Calculated properties

formula & space group & functional & result \\
\hline
Pb2CdSnTe4 & P-1 & PET-OMat-S (machine-learned potential) & unit cell volume (16 atoms) 531.1 Å³; volume per atom 33.19 Å³ \\
Sn2Se3 & C2/m & r²SCAN+rVV10 & unit cell volume (Z = 2) 260.2 Å³ \\
CsNa₂P & R3m & PET-MAD-S 1.6 (machine-learned potential) & volume of the conventional unit cell (hexagonal axes, 12 atoms) 416.7 Å³ \\
LaBiFeAuO₆ & Pc & r²SCAN+U & unit cell volume 274.6 Å³; number of atoms in the cell 20 \\
Ta₃₂Se₅S₈ & C2/m & r²SCAN+rVV10 & unit-cell volume (Z = 2) 1582 Å³ \\
Y₂O₂Se (yttrium oxyselenide) & I4/mmm & DFT (r2SCAN) & volume of the conventional unit cell 176.3 Å³; number of atoms in the cell 10; volume per atom 17.63 Å³ \\
In₃GaN₃As & Amm2 & PET-OMat-S (machine-learned potential) & unit cell volume 285.2 Å³; number of atoms in the cell 16 \\
AlTi₃N₅ & Cm & DFT (r2SCAN) & cell volume 190.8 Å³; number of formula units Z 2 \\